Computed values

Compound  Symmetry  System  Functional  Remark  Result  experiment
sodium monouranate (Na$_{2}$UO$_{4}$)  Cmmm, no. 65  -  r²SCAN  -  shear modulus 27.9 GPa; Young's modulus 69.2 GPa; Poisson ratio 0.24; density 5.11 g/cm³; hydrostatic bulk modulus 33.6 GPa; universal anisotropy index 3.5  density 5.71 g/cm³ (orthorhombic)
Be$_{2}$Mg$_{2}$SeTe$_{3}$  P$\bar{4}$m2, no. 115  -  GGA-PBEsol  -  formation energy -0.59 eV per atom  -
Ba2MgThS5  Cmc21  -  r2SCAN+rVV10  -  energy above hull 43 meV/atom; cohesive energy 5.35 eV/atom; density 4.75 g/cm³; formation energy with spin-orbit coupling -2.243 eV/atom  -
Bi$_{4}$MgO$_{9}$  P2/c, no. 13  -  r²SCAN  -  strongest infrared line 323 cm-1; strongest infrared line's intensity 1818 km/mol; total infrared intensity 11989 km/mol; highest polar longitudinal frequency 657 cm-1  -
RhAuIn$_{4}$  P4/mmm, no. 123  (101) facet, 14.8 Å thick film  HSE  doubtful: it includes the strain energy of another functional's geometry  surface energy 0.80 J/m²  -
CsGaF$_{4}$  P4/mmm, no. 123  -  r2SCAN shifted to the HSE06 gap  -  onset of direct absorption at 1 per μm 8.26 eV; theoretical onset above band gap 0.42 eV; onset of direct absorption at 10 per μm 8.89 eV; direct absorption at 589 nm 0.00 per μm; efficiency of an ideal solar cell 0.5 μm thick by direct absorption 0.0 %  -
Ag$_{2}$InAlO$_{2}$Se$_{2}$  P1, no. 1  -  r²SCAN  -  volume 19.5 Å³ per atom  -
orthorhombic BaCO$_{3}$(001)/monoclinic GaTe(20$\bar{1}$) junction  -  -  r2SCAN+rVV10  -  work of separation 0.21 J/m²; shortest distance across 3.23 Å; interface dipole -0.40 eV  -